Computed values

| formula | space group | method | result | expt. |
|---|---|---|---|---|
| MgSc$_2$SnO$_6$ | R3, #146 | r²SCAN | C$_V$ at 50 K 15 J/(mol K); C$_V$ at 100 K 59 J/(mol K); C$_V$ at 200 K 144 J/(mol K); C$_V$ at 298 K 188 J/(mol K); C$_V$ at 600 K 231 J/(mol K); C$_V$ at 1000 K 243 J/(mol K) | - |
| SrGeIrO$_6$ | P$\bar{3}$1c, #163 | r²SCAN | C$_V$ at 50 K 28.8 J/(mol K); C$_V$ at 100 K 68.4 J/(mol K); C$_V$ at 200 K 129.6 J/(mol K); C$_V$ at 298 K 166.5 J/(mol K); C$_V$ at 600 K 206.1 J/(mol K); C$_V$ at 1000 K 217.8 J/(mol K) | - |
| Y4Sb3 | I-43d | r²SCAN+rVV10 | C$_V$ at 50 K 74.9 J/(mol K); C$_V$ at 100 K 135.1 J/(mol K); C$_V$ at 200 K 163.1 J/(mol K); C$_V$ at 298 K 169.4 J/(mol K); C$_V$ at 600 K 173.6 J/(mol K); C$_V$ at 1000 K 174.3 J/(mol K) | - |
| Zn3In2F8 | C2/m | r²SCAN+rVV10 | C$_V$ at 50 K 83 J/(mol K); C$_V$ at 100 K 165 J/(mol K); C$_V$ at 200 K 256 J/(mol K); C$_V$ at 298 K 290 J/(mol K); C$_V$ at 600 K 315 J/(mol K); C$_V$ at 1000 K 321 J/(mol K) | - |
| YSc$_3$O$_6$ | P2$_1$/m, #11 | r²SCAN | C$_V$ at 50 K 14 J/(mol K); C$_V$ at 100 K 62 J/(mol K); C$_V$ at 200 K 149 J/(mol K); C$_V$ at 298 K 192 J/(mol K); C$_V$ at 600 K 233 J/(mol K); C$_V$ at 1000 K 243 J/(mol K) | - |
| YRuSi | Pnma, #62 | r²SCAN | C$_V$ at 50 K 16.5 J/(mol K); C$_V$ at 100 K 42.0 J/(mol K); C$_V$ at 200 K 62.4 J/(mol K); C$_V$ at 298 K 68.7 J/(mol K); C$_V$ at 600 K 73.2 J/(mol K); C$_V$ at 1000 K 74.1 J/(mol K) | - |
| Zr2TeS3 | C2/m | r²SCAN+rVV10 | C$_V$ at 50 K 37.8 J/(mol K); C$_V$ at 100 K 84.0 J/(mol K); C$_V$ at 200 K 125.4 J/(mol K); C$_V$ at 298 K 138.0 J/(mol K); C$_V$ at 600 K 146.4 J/(mol K); C$_V$ at 1000 K 148.8 J/(mol K) | - |
| Cd$_2$OSe | I$\bar{4}$2d, #122 | r²SCAN | C$_V$ at 50 K 36.4 J/(mol K); C$_V$ at 100 K 61.2 J/(mol K); C$_V$ at 200 K 83.2 J/(mol K); C$_V$ at 298 K 91.2 J/(mol K); C$_V$ at 600 K 97.2 J/(mol K); C$_V$ at 1000 K 98.8 J/(mol K) | - |
| CaCuVTe$_3$ | P2$_1$/m, #11 | r²SCAN+rVV10 | C$_V$ at 50 K 64.8 J/(mol K); C$_V$ at 100 K 114.0 J/(mol K); C$_V$ at 200 K 139.2 J/(mol K); C$_V$ at 298 K 144.6 J/(mol K); C$_V$ at 600 K 148.2 J/(mol K); C$_V$ at 1000 K 149.4 J/(mol K) | - |
| Sr5MnS6 | C2/m | r²SCAN+rVV10 | C$_V$ at 50 K 94 J/(mol K); C$_V$ at 100 K 196 J/(mol K); C$_V$ at 200 K 264 J/(mol K); C$_V$ at 298 K 282 J/(mol K); C$_V$ at 600 K 295 J/(mol K); C$_V$ at 1000 K 298 J/(mol K) | - |
| Gd$_2$GeCl$_2$ | P$\bar{3}$m1, #164 | r²SCAN+rVV10 | C$_V$ at 50 K 44.5 J/(mol K); C$_V$ at 100 K 90.0 J/(mol K); C$_V$ at 200 K 114.0 J/(mol K); C$_V$ at 298 K 120.0 J/(mol K); C$_V$ at 600 K 123.5 J/(mol K); C$_V$ at 1000 K 124.5 J/(mol K) | - |
| orthorhombic Cs₂NaYSb₂ | No. 72 | r²SCAN+rVV10 | C$_V$ at 50 K 88.8 J/(mol K); C$_V$ at 100 K 126.0 J/(mol K); C$_V$ at 200 K 142.8 J/(mol K); C$_V$ at 298 K 146.4 J/(mol K); C$_V$ at 600 K 148.8 J/(mol K); C$_V$ at 1000 K 149.4 J/(mol K) | - |
| pentlandite-type Co$_8$RuS$_8$ | - | r²SCAN | C$_V$ at 50 K 41 J/(mol K); C$_V$ at 100 K 153 J/(mol K); C$_V$ at 200 K 303 J/(mol K); C$_V$ at 298 K 360 J/(mol K); C$_V$ at 600 K 406 J/(mol K); C$_V$ at 1000 K 418 J/(mol K) | - |
| Sr$_2$Sc$_2$(B$_2$O$_5$)(BO$_3$)$_2$ | P$\bar{1}$, #2 | r²SCAN | C$_V$ at 50 K 49 J/(mol K); C$_V$ at 100 K 133 J/(mol K); C$_V$ at 200 K 243 J/(mol K); C$_V$ at 298 K 308 J/(mol K); C$_V$ at 600 K 403 J/(mol K); C$_V$ at 1000 K 443 J/(mol K) | - |
| Ca$_2$CdTeO$_6$ | P2$_1$/c, #14 | r²SCAN | C$_V$ at 50 K 33 J/(mol K); C$_V$ at 100 K 86 J/(mol K); C$_V$ at 200 K 159 J/(mol K); C$_V$ at 298 K 196 J/(mol K); C$_V$ at 600 K 233 J/(mol K); C$_V$ at 1000 K 243 J/(mol K) | - |
| IrGe4 | P3121 | r²SCAN | C$_V$ at 50 K 35.0 J/(mol K); C$_V$ at 100 K 81.5 J/(mol K); C$_V$ at 200 K 111.0 J/(mol K); C$_V$ at 298 K 118.0 J/(mol K); C$_V$ at 600 K 123.0 J/(mol K); C$_V$ at 1000 K 124.0 J/(mol K) | - |
| zinc metaborate (ZnB2O4) | C2/c | r²SCAN | C$_V$ at 50 K 9.8 J/(mol K); C$_V$ at 100 K 28.7 J/(mol K); C$_V$ at 200 K 65.1 J/(mol K); C$_V$ at 298 K 95.2 J/(mol K); C$_V$ at 600 K 143.5 J/(mol K); C$_V$ at 1000 K 161.7 J/(mol K) | - |
| CuCoAlSe$_4$ | P4$_1$22, #91 | r²SCAN | C$_V$ at 50 K 42.7 J/(mol K); C$_V$ at 100 K 104.3 J/(mol K); C$_V$ at 200 K 150.5 J/(mol K); C$_V$ at 298 K 163.1 J/(mol K); C$_V$ at 600 K 171.5 J/(mol K); C$_V$ at 1000 K 173.6 J/(mol K) | - |
| indium phosphate (InPO$_4$) | Pnma, #62 | r²SCAN | C$_V$ at 50 K 16.2 J/(mol K); C$_V$ at 100 K 42.0 J/(mol K); C$_V$ at 200 K 77.4 J/(mol K); C$_V$ at 298 K 99.0 J/(mol K); C$_V$ at 600 K 129.6 J/(mol K); C$_V$ at 1000 K 141.6 J/(mol K) | - |
| MgNiO$_2$ | R$\bar{3}$m, #166 | r²SCAN+U | C$_V$ at 50 K 4.0 J/(mol K); C$_V$ at 100 K 22.0 J/(mol K); C$_V$ at 200 K 58.4 J/(mol K); C$_V$ at 298 K 76.8 J/(mol K); C$_V$ at 600 K 93.2 J/(mol K); C$_V$ at 1000 K 97.2 J/(mol K) | - |
| GaRhF$_6$ | R$\bar{3}$, #148 | r²SCAN | C$_V$ at 50 K 20.8 J/(mol K); C$_V$ at 100 K 66.4 J/(mol K); C$_V$ at 200 K 129.6 J/(mol K); C$_V$ at 298 K 159.2 J/(mol K); C$_V$ at 600 K 188.0 J/(mol K); C$_V$ at 1000 K 195.2 J/(mol K) | - |
| alpha-quartz-type boron phosphate (BPO4) | - | r²SCAN | C$_V$ at 100 K 22.8 J/(mol K); C$_V$ at 200 K 54.0 J/(mol K); C$_V$ at 298 K 78.6 J/(mol K); C$_V$ at 600 K 119.4 J/(mol K); C$_V$ at 1000 K 136.8 J/(mol K) | - |
| InSbSe | Pm, #6 | r²SCAN+rVV10 | C$_V$ at 50 K 33.9 J/(mol K); C$_V$ at 100 K 56.4 J/(mol K); C$_V$ at 200 K 69.0 J/(mol K); C$_V$ at 298 K 72.0 J/(mol K); C$_V$ at 600 K 74.1 J/(mol K); C$_V$ at 1000 K 74.7 J/(mol K) | - |
| SrCoAs$_2$O$_7$ | P2$_1$/c, #14 | r²SCAN+U | C$_V$ at 50 K 40 J/(mol K); C$_V$ at 100 K 97 J/(mol K); C$_V$ at 200 K 165 J/(mol K); C$_V$ at 298 K 204 J/(mol K); C$_V$ at 600 K 250 J/(mol K); C$_V$ at 1000 K 264 J/(mol K) | - |
| BaTe$_2$O$_6$ | Cmcm, #63 | r²SCAN | C$_V$ at 50 K 41.4 J/(mol K); C$_V$ at 100 K 83.7 J/(mol K); C$_V$ at 200 K 141.3 J/(mol K); C$_V$ at 298 K 173.7 J/(mol K); C$_V$ at 600 K 207.9 J/(mol K); C$_V$ at 1000 K 218.7 J/(mol K) | - |
| β-bismuth trifluoride (BiF3) | - | r²SCAN | C$_V$ at 50 K 24.0 J/(mol K); C$_V$ at 100 K 54.4 J/(mol K); C$_V$ at 200 K 81.6 J/(mol K); C$_V$ at 298 K 90.4 J/(mol K); C$_V$ at 600 K 97.2 J/(mol K); C$_V$ at 1000 K 98.8 J/(mol K) | BiF3 (phase not stated): heat capacity 85.8 J/(mol K) (298.15 K) |
| ordered InSb$_{0.5}$As$_{0.5}$ | I$\bar{4}$2d, #122 | r²SCAN+rVV10 | C$_V$ at 50 K 20.8 J/(mol K); C$_V$ at 100 K 36.2 J/(mol K); C$_V$ at 200 K 45.6 J/(mol K); C$_V$ at 298 K 47.8 J/(mol K); C$_V$ at 600 K 49.4 J/(mol K); C$_V$ at 1000 K 49.8 J/(mol K) | - |
| MgTiTeO$_6$ | P$\bar{3}$1c, #163 | r²SCAN | C$_V$ at 50 K 16.2 J/(mol K); C$_V$ at 100 K 53.1 J/(mol K); C$_V$ at 200 K 120.6 J/(mol K); C$_V$ at 298 K 161.1 J/(mol K); C$_V$ at 600 K 204.3 J/(mol K); C$_V$ at 1000 K 216.9 J/(mol K) | - |
| olivine-type cobalt(III) phosphate (CoPO4) | - | r²SCAN+U | C$_V$ at 50 K 10.2 J/(mol K); C$_V$ at 100 K 36.6 J/(mol K); C$_V$ at 200 K 75.0 J/(mol K); C$_V$ at 298 K 98.4 J/(mol K); C$_V$ at 600 K 130.2 J/(mol K); C$_V$ at 1000 K 141.6 J/(mol K) | - |
| SrCu$_2$O$_3$ | Cmmm, #65 | r²SCAN | C$_V$ at 50 K 22.8 J/(mol K); C$_V$ at 100 K 61.2 J/(mol K); C$_V$ at 200 K 105.0 J/(mol K); C$_V$ at 298 K 124.2 J/(mol K); C$_V$ at 600 K 142.2 J/(mol K); C$_V$ at 1000 K 147.0 J/(mol K) | - |
| NaMgSb | P4/nmm, #129 | r²SCAN+rVV10 | C$_V$ at 50 K 27.9 J/(mol K); C$_V$ at 100 K 51.9 J/(mol K); C$_V$ at 200 K 67.2 J/(mol K); C$_V$ at 298 K 71.1 J/(mol K); C$_V$ at 600 K 73.8 J/(mol K); C$_V$ at 1000 K 74.4 J/(mol K) | - |
| Ba3ScIrO6 | R-3c | r²SCAN | C$_V$ at 50 K 51 J/(mol K); C$_V$ at 100 K 113 J/(mol K); C$_V$ at 200 K 192 J/(mol K); C$_V$ at 298 K 229 J/(mol K); C$_V$ at 600 K 261 J/(mol K); C$_V$ at 1000 K 270 J/(mol K) | - |